Calculated properties

[r2SCAN+rVV10] monoclinic GdKSiSe4 (space group P21, #4): Curie-Weiss temperature θ_CW = -0.46 K
[r²SCAN] trigonal OsK2F6 (space group P-3m1, #164): Curie-Weiss temperature θ_CW = -4.2 K
[r²SCAN] CoCr2TiO6 (space group R3): Curie-Weiss temperature θ_CW = -147 K
[r2SCAN+U] monoclinic Cu3Pb2B4O11 (space group P2/c, #13): Curie-Weiss temperature θ_CW = -12 K
[r²SCAN] hexagonal CoTi6P2 (space group P-62m, #189) (remark: With all its spins parallel, the crystal lies 4.7 meV per spin above this order in r2SCAN, which is far less than in the model. So its spins don't follow the model, and none of these values can be relied on): Curie-Weiss temperature θ_CW = -91 K
[r2SCAN+U] SrCuZn(PO4)2 (space group P-1): Curie-Weiss temperature θ_CW = 0.035 K
[r2SCAN+U+rVV10] trigonal (NH4)2CrF5·6H2O (space group P-3c1, #165): Curie-Weiss temperature θ_CW = -0.15 K
[r2SCAN+U] tetragonal AlCoLiF6 (space group P42nm, #102): Curie-Weiss temperature θ_CW = -0.98 K
[r2SCAN+U] trigonal CoZnF6 (space group P-31c, #163): Curie-Weiss temperature θ_CW = -8.8 K
[r2SCAN+U] Na2Mn(CO3)(SO4) (space group P21/m): Curie-Weiss temperature θ_CW = -9.8 K
[r²SCAN] tetragonal TcCs3F7 (space group P4/mbm, #127): Curie-Weiss temperature θ_CW = 0.41 K
[r2SCAN+U] monoclinic Ti2Mn2BiSr3O12 (space group C2/m, #12): Curie-Weiss temperature θ_CW = 801 K
[r2SCAN+U] CrVO4-type VPO4: Curie-Weiss temperature θ_CW = -97 K
[r2SCAN+U] monoclinic VCa2SrF8 (space group P2/m, #10): Curie-Weiss temperature θ_CW = -0.91 K
[r2SCAN+U] trigonal WCs2F6 (space group P-3m1, #164): Curie-Weiss temperature θ_CW = -0.37 K
[r²SCAN] Sr8Co3N8 (space group C2/m): Curie-Weiss temperature θ_CW = -69 K
[r2SCAN+U+rVV10] trigonal VInRbBr6 (space group P-31c, #163): Curie-Weiss temperature θ_CW = -24 K
[r²SCAN] monoclinic MoGdN3 (space group C2/c, #15): Curie-Weiss temperature θ_CW = -13 K
[r2SCAN+U] Ba3MgMo2O9 (space group C2) (remark: Some of its fitted couplings may be false, so none of these values can be relied on): Curie-Weiss temperature θ_CW = 17 K